DFT results

formula, symmetry, system, method, remark, result
Sc5SnSi2, "I4/mcm, tetragonal", -, DFT-r2SCAN, -, 3d orbital population per Sc atom (occupied states) 1.8; E_F-referenced center of mass of the occupied Sc 3d partial DOS -1.63 eV; 5s orbital population per Sn atom (occupied states) 1.4; E_F-referenced center of mass of the occupied Sn 5s partial DOS -7.89 eV; 5p orbital population per Sn atom (occupied states) 3.5; E_F-referenced center of mass of the occupied Sn 5p partial DOS -2.43 eV
Rb2NpCl8, "C2/m, monoclinic", -, r²SCAN+U, -, mean Bader basin volume V_Bader of Rb 28.9 Å^3; mean Bader basin volume V_Bader of Np 18.3 Å^3; mean Bader basin volume V_Bader of Cl 34.3 Å^3
Hf4TaMo7, "R-3m, rhombohedral", -, DFT-r2SCAN, -, bulk modulus K 201 GPa
Mg2ZnCd3O6, P1, -, r²SCAN+D4, -, m_e* 0.22 mₑ
MgCd(NO2)4·2H2O, "C2/c, monoclinic", -, DFT-r2SCAN, -, pressure coefficient of the band gap dE_g/dP -33.5 meV/GPa; calculated ∂E_g/∂(ln V) 0.86 eV; calculated volume deformation potential of the minimum direct band gap 1.08 eV; bulk modulus under hydrostatic loading 25.8 GPa
SnSe2(0001)/RbYS2(11-20) stack, -, -, r²SCAN+rVV10, -, work of separation 0.33 J/m²; d_min (film–substrate) 3.18 Å; interface dipole (ID) 0.88 eV
La3NdO4Se3, "Amm2, orthorhombic", -, DFT-r2SCAN, -, ΔE(VB1–VB2) 0.00 eV
Y2Mg3Au9, "C222, orthorhombic", -, DFT-r2SCAN, -, volume 19.1 Å3/atom
CaCuPu2O8, "Cmmm, orthorhombic", -, DFT-HSE06, -, calculated energy band gap 2.23 eV
YP2, "P6/mmm, hexagonal", -, DFT (LDA), -, wavenumber of the lowest-lying optical phonon at the Brillouin zone centre (negative if imaginary) 116.3 cm^-1
Fr2KCeF6, Fm-3m, -, r²SCAN+U, -, main component V_zz of the EFG tensor at Fr 0.00 ×10²¹ V/m²; main component V_zz of the EFG tensor at K 0.00 ×10²¹ V/m²; main component V_zz of the EFG tensor at Ce 0.00 ×10²¹ V/m²; main component V_zz of the EFG tensor at F -0.71 ×10²¹ V/m²; quadrupole asymmetry parameter for fluorine 0.00
V6Ga2C, I4/mmm, -, DFT-PBEsol, -, wavenumber of the lowest-lying optical phonon at the Brillouin zone centre (negative if imaginary) 89.76 cm^-1
Ga2AlBN4, "P-42m, tetragonal", -, PBEsol+D3, -, wavenumber of the lowest-lying optical phonon at the Brillouin zone centre (negative if imaginary) 198.6 cm^-1
LaPt2AuSi, P4/nmm, -, DFT-r2SCAN, -, stiffness coefficient c11 178 GPa; stiffness coefficient c12 97.9 GPa; stiffness coefficient c13 127 GPa; stiffness coefficient c33 205 GPa; stiffness coefficient c44 50.4 GPa; stiffness coefficient c66 4.6 GPa
PdTiO4, "I41md, tetragonal", "fluorine-on-oxygen substitution, site multiplicity 8, Wyckoff letter b, coordinates 0, 0.3, 0.5", DFT-HSE06, further charges may be stable, (1+/0) level relative to the valence band maximum 1.55 eV; (1+/0) level's depth below the conduction band minimum 0.61 eV
ZrCu2Al4, "P21/m, monoclinic", -, DFT-r2SCAN, -, bare conduction-electron plasma energy E_p 2.74 eV; unscreened plasma energy (minimum over polarisation directions) 2.43 eV; lowest volume plasmon energy E_p 16.43 eV; solar energy absorption of an opaque layer 43 %; visible light transmission (VLT) through a 10 nm film 15 %; spectral width of the hyperbolic regime 0.00 eV
In2GaTe4, "I-42m, tetragonal", -, r²SCAN+rVV10, -, imaginary part of the dielectric constant due to interband transitions at 0.5 eV 0.51; imaginary part of the dielectric constant due to interband transitions at 0.75 eV 2.1; imaginary part of the dielectric constant due to interband transitions at 1 eV 2.2; imaginary part of the dielectric constant due to interband transitions at 1.25 eV 1.0; imaginary part of the dielectric constant due to interband transitions at 1.5 eV 0.79; imaginary part of the dielectric constant due to interband transitions at 2 eV 3.7
K2ScRuO6, "Fm-3m, cubic", "rubidium-on-potassium substitution, 1 out of 8", PBEsol+DMFT, -, largest screened d-shell local moment in the paramagnetic phase 0.364 μB; largest instantaneous d-shell magnetic moment 1.735 μB
Rh3Tl2S2, R-3m, -, DFT-r2SCAN, -, resistivity ρ at 300 K 91.0 μΩ cm
Cs2KMnF6, "I4/mmm, tetragonal", -, r²SCAN+U, -, magnitude of e²qQ/h at the K site 1.86 MHz; highest pure quadrupole resonance frequency of potassium 0.931 MHz; main component V_zz of the EFG tensor at Mn -8.90 ×10²¹ V/m²; quadrupole asymmetry parameter for manganese 0.00; magnitude of e²qQ/h at the Mn site 71.0 MHz; highest pure quadrupole resonance frequency of manganese 21.3 MHz
ZrSn2S6, "P-31m, trigonal", "isolated sheet, 3-layer", rVV10, -, cleavage energy 0.34 J/m²
ordered In0.5Ga0.5P0.25Sb0.25As0.5, "Pm, monoclinic", -, MS0, -, formation energy from the elements -0.23 eV per atom
Ba2Ag5LaSe5S, Cm, -, SevenNet-0 (machine-learned potential), -, volume 26.7 Å3/atom
YNiSi3, "Cmmm, orthorhombic", -, DFT-r2SCAN, -, F_vib(50 K) 47 meV per atom; F_vib(100 K) 45 meV per atom; F_vib(200 K) 33 meV per atom; F_vib(298 K) 12 meV per atom; F_vib(600 K) -92 meV per atom; F_vib(1000 K) -289 meV per atom
C18H18ClN3O4, "P1, triclinic", -, r²SCAN+rVV10, -, ΔE(VB1–VB2) 0.08 eV
AgCu2SbS4, "I-42m, tetragonal", (112) facet, DFT-r2SCAN, -, surface energy per unit area 0.35 J/m²
ZrNi4Au, "F-43m, cubic", -, DFT-r2SCAN, "metallic, and in good metals electrons carry most of the heat", "B/G 2.11; longitudinal elastic wave velocity (v_l) 5.44 km s⁻¹; transverse speed of sound 2.93 km s⁻¹; Debye sound velocity v_D 3.27 km s⁻¹; θ_D 415 K; κ_ph,min 1.1 W/(m K)"
TiTaNbMo, "Imm2, orthorhombic", -, DFT-r2SCAN, -, volume 17.0 Å3/atom
ordered Ta0.125Nb0.875, "Immm, orthorhombic", -, DFT-HSE06, -, volume 17.9 Å3/atom
MnPd3Cu2, Cmmm, -, DFT-r2SCAN, -, magnetization M 0.00 μB/atom
Fe3Cr3W8N16, "P-3m1, trigonal", -, DFT-r2SCAN, the magnetic order is undecided, maximum local moment m_max 3.59 μB; magnetic polarization J 0.38 T; absolute value of the spin polarization at E_F 80 %; E(lowest non-FM order) − E(FM) -33 meV per magnetic atom
Y2ZnGe3, "P-6m2, hexagonal", -, PET-OMAD-S (machine-learned potential), -, polycrystalline shear modulus in the Voigt-Reuss-Hill approximation 35.52 GPa; Young's modulus (Voigt–Reuss–Hill average) 92.64 GPa; polycrystalline Poisson's ratio ν (Hill average) 0.304; longitudinal sound velocity v_l (polycrystalline) 4.458 km s⁻¹; isotropic aggregate V_S 2.365 km s⁻¹; elastic Debye temperature θ_D 289.4 K